crystal, space group, functional, formation enthalpy [eV atom⁻¹], lab value
rock salt KBr, Fm-3m, DFT-r2SCAN, -1.99, formation enthalpy -394 kJ/mol (298 K)
3R-InCuO2, -, MS2, -1.10, -